GGA-PBE gives TbCo8Si3 [C2/c] a unit-cell volume of 582.2 Å³ and a number of formula units Z of 4.

GGA-PBE predicts that MgPd$_2$Bi [Fm-3m] has a cell volume V (Z = 4) of 302.4 Å³ and a volume per atom of 18.90 Å³.

LDA gives Tl3ClBr2 [P-3m1] a cell volume V (6 atoms) of 194.1 Å³.

HISS predicts that TiMoPbC [P6$_3$mc] has a unit cell volume of 121.3 Å³, a number of formula units Z of 2 and a volume per atom of 15.16 Å³.

r²SCAN gives K$_7$Mn$_2$O$_6$I$_3$ [P-6] a volume of the conventional unit cell of 583.0 Å³ and a number of atoms in the cell of 18.

GGA-PBEsol gives HfTaVN3 [P3m1] a unit-cell volume (Z = 1) of 60.71 Å³.

PET-OMAD-S (machine-learned potential) predicts that Ir2SbAsSe2 [P21] has a unit cell volume of 223.5 Å³, a number of atoms in the cell of 12 and a volume per atom of 18.62 Å³.

PET-MAD-S 1.6 (machine-learned potential) predicts that B1 beryllium telluride has a conventional cell volume (Z = 4) of 155.1 Å³ and a volume per atom of 19.39 Å³.

r²SCAN predicts that Zn3TaN4 [Pmn21] has a volume of the conventional unit cell of 197.9 Å³ and a number of atoms in the cell of 16.

r²SCAN gives Y$_2$Ni$_2$Ir$_5$ [R-3m] a cell volume (hexagonal axes) of 884.0 Å³ and a number of atoms in the cell of 54.

r2SCAN+rVV10 predicts that Sr$_2$Pd$_4$AgBi$_3$ [P-4m2] has a volume of the conventional unit cell (10 atoms) of 240.2 Å³.

GGA-PBE predicts that Ag$_2$AlBZrO$_6$ [R3m] has a unit cell volume (hexagonal axes, 33 atoms) of 443.0 Å³.

HISS gives In3GaTe4 [Cmcm] a unit cell volume of 1033 Å³ and a number of formula units Z of 4.

r²SCAN predicts that HfMnIrGe [F-43m] has a unit cell volume (16 atoms) of 233.9 Å³.

r²SCAN predicts that Hf$_6$ZnAs$_2$ [P-62m] has a unit cell volume of 172.8 Å³ and a number of atoms in the cell of 9.

PET-MAD-S 1.6 (machine-learned potential) predicts that La$_2$GaTe [Cmcm] has a cell volume V of 500.7 Å³, a number of atoms in the cell of 16 and a volume per atom of 31.29 Å³.